Calculated properties

compound; functional; pressure derivative of the highest mode frequency [cm-1/GPa]; Grueneisen coefficient of the highest-lying vibrational mode; min. Grüneisen γ (modes ≥ 50 cm-1); bulk modulus [GPa]
τ-Al3B6Ni20; DFT-r2SCAN; 4.2; 1.70; 1.28; 238